SnAu₂Ca₂ in P4/mbm by r²SCAN => absorption of a small sphere in water (400 to 700 nm) 25 μm²/μm³, absorption of a small sphere in water (700 to 1350 nm) 4.9 μm²/μm³